- triclinic Na₆Be₈O₁₁ in P1̄: r2SCAN conventional cell volume (25 atoms) 256.8 Å³, volume per atom 10.27 Å³
- rhombohedral Ca₅Ga₅Si₃H₂ in R3m: r2SCAN volume of the unit cell (hexagonal axes) 916.7 Å³, number of atoms in the cell 45, volume per atom 20.37 Å³
- rhombohedral Mg₃HgIr₂Cu₆ in R3m: BEEF-vdW volume of the unit cell (hexagonal axes) 556.5 Å³, number of formula units Z 3
- Ta2SiC in P63/mmc: r2SCAN volume of the conventional unit cell (8 atoms) 110.0 Å³
- cubic In₄AsN₃ in P4̄3m: GFN1-xTB (tight binding) cell volume V 155.4 Å³, number of atoms in the cell 8
- Rb2BeMnS4 in Fddd: r2SCAN+rVV10 unit cell volume 1633 Å³, number of formula units Z 8
- trigonal HfSn₃S₃Se₅ in P3m1: HSE06+D3(BJ) unit-cell volume 280.5 Å³, number of atoms in the cell 12
- orthorhombic MgHfCuZn in Imm2: BEEF-vdW unit cell volume 135.4 Å³, number of atoms in the cell 8
- monoclinic K₂SrZn₂O₄ in C2/m: r2SCAN unit-cell volume (18 atoms) 303.3 Å³
- K3Rh9In3Sn8 in R-3m: r2SCAN+rVV10 unit cell volume (hexagonal axes, 69 atoms) 1617 Å³
- rhombohedral PbSnSeTe in R3m: PBE unit-cell volume (hexagonal axes, Z = 3) 383.8 Å³
- triclinic Fe₁₅Pt₄₀Bi in P1: r2SCAN cell volume 833.3 Å³, number of formula units Z 1
- orthorhombic Th₂CoSi₃ in Fmmm: r2SCAN volume of the conventional unit cell 950.9 Å³, number of formula units Z 8
- hexagonal indium(III) nitride: SevenNet-0 (machine-learned potential) cell volume 64.31 Å³, number of formula units Z 2
- In6AsP5 in P31m: r2SCAN volume of the conventional unit cell (12 atoms) 314.0 Å³
- monoclinic Tl₄IrO₄ in C2/m: r2SCAN unit cell volume (18 atoms) 384.9 Å³
- LaPt2In5 in Immm: r2SCAN unit cell volume 367.8 Å³, number of atoms in the cell 16, volume per atom 22.99 Å³
- monoclinic PbPt₃S₄Se₄ in P2/m: rVV10 cell volume (12 atoms) 261.5 Å³
- orthorhombic La₂FeNiIn in Pbam: PBE unit-cell volume 469.4 Å³, number of formula units Z 4
- chalcostibite-type copper antimony diselenide: r2SCAN unit cell volume (Z = 4) 384.7 Å³
- tetragonal Mo₂RuNi in I4/mmm: PBEsol unit cell volume (8 atoms) 108.2 Å³
- L12 zirconium trialuminide: r2SCAN conventional cell volume (4 atoms) 68.04 Å³
- tetragonal Ga₂AlBP₄ in I4̄2m: r2SCAN+D3(BJ) conventional cell volume (16 atoms) 282.1 Å³
- orthorhombic Sr₂Mg₃ in Fdd2: r2SCAN unit cell volume 1417 Å³, number of atoms in the cell 40, volume per atom 35.43 Å³